formula; space group; system; theory; remark; result
4H-SiC; -; tungsten substitutional on silicon (W_Si), site 2a: 0 0 0; r²SCAN with HSE06 band edges; -; "unpaired-electron count n_unp at a net charge of +2 0.00; unpaired-electron count n_unp at a net charge of +1 1; unpaired-electron count n_unp at a net charge of 0 2"
Ti₅MoZn₂; I4/mmm, #139; -; DFT-r2SCAN; -; enthalpy of formation -0.14 eV atom⁻¹
LaNpO₄; R-3m, #166; -; r²SCAN+U; -; V/N 13.9 A^3/atom
fergusonite YNbO₄; C2/c, #15; iron substitutional on niobium (Fe_Nb); r²SCAN with HSE06 band edges; -; emission FWHM at 300 K for electron capture in charge state -1 0.76 eV
Ca₃Ni₂In₅; P4/mbm, #127; -; DFT-r2SCAN; -; "shortest Ni–In bond length 2.70 Å; shortest Ca–Ni bond length 3.03 Å; shortest Ca–In bond length 3.19 Å"
La₆Pt₂AuN; P2₁/c, #14; -; DFT-r2SCAN; -; "EFG tensor eigenvalue V_zz for N 1.88 ×10²¹ V/m²; electric field gradient asymmetry η at the nitrogen nucleus 0.72; magnitude of the N quadrupole coupling constant 0.928 MHz; highest ν_NQR(N) 0.863 MHz"
SrLa₂S₂F₄; I4/mmm, #139; sulfur vacancy (V_S), at the defect's most favorable μ limit; r²SCAN with HSE06 band edges; further charges may be stable; ΔH_f (E_F = E_VBM + E_g/2) -0.89 eV
CdO₂; Pa-3, #205; using the ZnO₂ cell parameters; DFT-PBEsol; -; minimum optical phonon frequency ω_min at the Γ point (imaginary modes negative) -79.97 cm-1
SrRhSbO6; P312; -; r²SCAN + spin-orbit coupling; -; "orbital moment per O atom (M ∥ c) 0.004 μ_B; m_orb(Rh) for M ∥ [1 −1 0] 0.094 μ_B"
Ta₃Fe₂₀B₆; Fm-3m, #225; -; DFT-r2SCAN; -; "size of the spin moment per boron atom with spin-orbit interaction included 0.20 μ_B; spin contribution to the total magnetic moment with SOC 42.84 μB per formula unit"
V₂CoPt; P4/mmm, #123; -; DFT-r2SCAN; -; enthalpy of formation -0.35 eV atom⁻¹
Mn2PtO6; P321; -; r²SCAN+U; -; effective mass of electrons 1.90 m_e